| crystal | symmetry | theory | unit cell volume (Z = 4) [Å³] |
|---|---|---|---|
| NaHgO | I4/mmm | r2SCAN+rVV10 | 208.7 |